Computed values

Co1 Sc6 Te2 (P-62m) | r2SCAN | electric field gradient V_zz at Co 2.62 ×10²¹ V/m² | electric field gradient asymmetry η at the cobalt nucleus 0.00 | abs(C_Q) for Co 26.6 MHz | highest-frequency Co NQR line 5.69 MHz | electric field gradient V_zz at Te -9.43 ×10²¹ V/m² | electric field gradient asymmetry η at the tellurium nucleus 0.00